Crystal & Space group & Method & Result \\
\hline
chromium silicide (CrSi2) & Fddd, orthorhombic & AM05 & volume of the conventional unit cell 277.0 Å³; number of atoms in the cell 24 \\
Zn2Hg3STe4 & Cm, monoclinic & DFT (r2SCAN) & volume of the conventional unit cell (20 atoms) 610.0 Å³ \\